Simulation summary

Q: What does DFT (r2SCAN) give for MAX-phase GaTa2C?
A: The total magnetic moment is 0.00 μB/formula unit.

Q: What does hybrid DFT (HSE06) give for Mn4O5 (Cmcm) (remark: not the ground state)?
A: The net magnetic moment is 18.0 μB/formula unit.

Task: estimate the DFT (r2SCAN) result for CoTbC (P4_2/mmc) (remark: 4f moments left out).
Answer: magnetic moment per formula unit 0.00 μB

Q: What does DFT (r2SCAN) give for YFeIr (P4122)?
A: The magnetic moment is 2.65 μB/formula unit.